Simulation summary

DFT (PBEsol) gives TiAu3Zn2 (#123) a volume of the conventional unit cell of 94.45 Å³ and a number of formula units Z of 1.

DFT (r2SCAN) predicts that IrAlO4 (#109) has a cell volume (24 atoms) of 235.1 Å³.

WC predicts that LiNaGa2S4 (#82) has a unit-cell volume of 348.7 Å³ and a number of formula units Z of 2.

hybrid DFT (HSE06) predicts that NaSr2AcTe3Se (#6) has a cell volume of 282.9 Å³ and a number of atoms in the cell of 8.

DFT (r2SCAN) gives BaSr3Pt5 (Pbcm) a volume of the conventional unit cell (Z = 8) of 1853 Å³.

r2SCAN+U predicts that MgFeCr4O8 (#216) has a cell volume of 586.9 Å³ and a number of atoms in the cell of 56.

DFT (PBE) predicts that NbZr2TiO8 (#115) has a unit cell volume of 132.1 Å³ and a number of atoms in the cell of 12.

DFT (r2SCAN) gives NbMoN2 (R-3m) a conventional cell volume (hexagonal axes, 12 atoms) of 125.0 Å³.

r2SCAN+rVV10 gives PtSiSb2 (P4/mmm) a cell volume V (Z = 2) of 182.5 Å³.

r2SCAN+rVV10 gives pyrite-type PtSb2 (#205) a conventional cell volume of 271.9 Å³ and a number of formula units Z of 4.

r2SCAN+rVV10 predicts that Mn4As2Te (#119) has a unit cell volume (14 atoms) of 324.8 Å³.

DFT (PBEsol) gives In2GaAlSb2AsP (Cm) a conventional cell volume of 441.7 Å³ and a number of formula units Z of 2.